Simulation summary

At the r2SCAN level, tetragonal Sc2TiIr5B2 (P4/mbm) shows a permittivity at 633 nm (ε1) of 15 and a permittivity at 633 nm (ε2) of 22.
At the r2SCAN level, tetragonal Zr4SnGe (P4/mcc) shows a permittivity at 633 nm (ε1) of 3.3 and a permittivity at 633 nm (ε2) of 18.
According to r2SCAN, Mg3Sb (I4/mmm) has a permittivity at 633 nm (ε1) of -6.8 and a permittivity at 633 nm (ε2) of 26.
At the r2SCAN level, orthorhombic CaMg10Ag2 (Fmmm) shows a permittivity at 633 nm (ε1) of -21 and a permittivity at 633 nm (ε2) of 15.
At the r2SCAN level, orthorhombic Ca2Ag9Zn3 (C222) shows a permittivity at 633 nm (ε1) of -19 and a permittivity at 633 nm (ε2) of 9.5.
At the r2SCAN level, FeNi6Pd (P4/mmm) shows a permittivity at 633 nm (ε1) of -14 and a permittivity at 633 nm (ε2) of 27.
According to r2SCAN, cubic Ta8CN7 (Fm-3m) has a permittivity at 633 nm (ε1) of -26 and a permittivity at 633 nm (ε2) of 9.7.
At the r2SCAN level, tetragonal HfCo2Zn (P4/mmm) shows a permittivity at 633 nm (ε1) of 6.0 and a permittivity at 633 nm (ε2) of 27.
At the r2SCAN level, trigonal Ti6ON (P-31c) shows a permittivity at 633 nm (ε1) of 1.3 and a permittivity at 633 nm (ε2) of 23.
According to r2SCAN+rVV10, orthorhombic La3As2Te (Immm) has a permittivity at 633 nm (ε1) of 11 and a permittivity at 633 nm (ε2) of 4.6.
According to r2SCAN, tetragonal AgZn4Ga4 (I4/mmm) has a permittivity at 633 nm (ε1) of -40 and a permittivity at 633 nm (ε2) of 24.
According to r2SCAN, orthorhombic Ti6FeRu5 (Immm) has a permittivity at 633 nm (ε1) of 24 and a permittivity at 633 nm (ε2) of 35.
At the r2SCAN level, tetragonal MgAg5Zn4 (P4/mmm) shows a permittivity at 633 nm (ε1) of -9.6 and a permittivity at 633 nm (ε2) of 5.9.
At the r2SCAN level, orthorhombic CaAuGa (Pnma) shows a permittivity at 633 nm (ε1) of 0.37 and a permittivity at 633 nm (ε2) of 15.
According to r2SCAN, tetragonal Ca10Sn6F (I-42m) has a permittivity at 633 nm (ε1) of 17 and a permittivity at 633 nm (ε2) of 20.
At the r2SCAN level, VCrMn2 (P4/mmm) shows a permittivity at 633 nm (ε1) of 8.2 and a permittivity at 633 nm (ε2) of 18.
At the r2SCAN+rVV10 level, tetragonal BaSr3Ni (I4mm) shows a permittivity at 633 nm (ε1) of -6.1 and a permittivity at 633 nm (ε2) of 12.
At the r2SCAN+rVV10 level, TaNi2Te2 (Pnma) shows a permittivity at 633 nm (ε1) of 6.0 and a permittivity at 633 nm (ε2) of 16.
According to r2SCAN, tetragonal YScRuPt (P4mm) has a permittivity at 633 nm (ε1) of -6.3 and a permittivity at 633 nm (ε2) of 15.
According to r2SCAN, ScPd4Sn (C2/m) has a permittivity at 633 nm (ε1) of 0.10 and a permittivity at 633 nm (ε2) of 14.
At the r2SCAN level, orthorhombic TiNb2Ge (Cmcm) shows a permittivity at 633 nm (ε1) of -3.9 and a permittivity at 633 nm (ε2) of 22.
At the r2SCAN level, orthorhombic Sc5Ir2Au2 (Cmce) shows a permittivity at 633 nm (ε1) of -3.8 and a permittivity at 633 nm (ε2) of 19.
At the r2SCAN level, YZn5 (P6/mmm) shows a permittivity at 633 nm (ε1) of -9.8 and a permittivity at 633 nm (ε2) of 16.
According to r2SCAN, tetragonal HfTi2Ni (P4/mmm) has a permittivity at 633 nm (ε1) of -7.8 and a permittivity at 633 nm (ε2) of 21.
According to r2SCAN, Ti2S (Pnnm) has a permittivity at 633 nm (ε1) of -0.20 and a permittivity at 633 nm (ε2) of 23.
At the r2SCAN level, tetragonal Ca4Pd3Ag (P4/mmm) shows a permittivity at 633 nm (ε1) of -12 and a permittivity at 633 nm (ε2) of 7.0.
At the r2SCAN level, orthorhombic YAlSn (Cmcm) shows a permittivity at 633 nm (ε1) of 3.1 and a permittivity at 633 nm (ε2) of 24.
According to r2SCAN, tetragonal YHfTiIr2 (I-4m2) has a permittivity at 633 nm (ε1) of 0.22 and a permittivity at 633 nm (ε2) of 18.
At the r2SCAN level, tetragonal TiFeIr2 (P4/mmm) shows a permittivity at 633 nm (ε1) of 15 and a permittivity at 633 nm (ε2) of 30.
At the r2SCAN+rVV10 level, monoclinic Sr6IrPd (C2/m) shows a permittivity at 633 nm (ε1) of -5.0 and a permittivity at 633 nm (ε2) of 9.3.